Simulation summary

Q: What does r²SCAN give for Al4P3O15H3 in #15?
A: The conventional cell volume (Z = 4) is 954.0 Å³.